With LAK, we obtain for Ag in Fm-3m a unit cell volume (4 atoms) of 77.52 Å³.
Calculations on CdZrNi2In intermetallic in No. 65 with MACE-MPA-0 (machine-learned potential) (remark: doubtful: it relaxed to a cell whose proportions differ from the given one's by over 8%) yield a unit cell volume of 349.2 Å³ and a number of atoms in the cell of 20.
Calculations on AlAsN3Sb3 in No. 6 with HISS+SOC yield a unit cell volume of 149.2 Å³ and a number of atoms in the cell of 8.
Calculations on Co4Cu3Ag3Al4 intermetallic in No. 2 with r2SCAN meta-GGA yield a unit cell volume (14 atoms) of 181.7 Å³.
With PET-MAD-S 1.6 (machine-learned potential), we obtain for NaZnP in P63mc a unit cell volume of 131.2 Å³ and a number of formula units Z of 2.
Calculations on CsN3O2Sc4 in No. 166 with r²SCAN+rVV10 yield a unit cell volume (hexagonal axes) of 391.5 Å³ and a number of atoms in the cell of 30.
Calculations on BN2Sb in No. 51 with rVV10 yield a unit cell volume (Z = 2) of 108.0 Å³ and a volume per atom of 13.50 Å³.
Calculations on delta-WN in P-6m2 with r2SCAN meta-GGA yield a unit cell volume (2 atoms) of 20.36 Å³.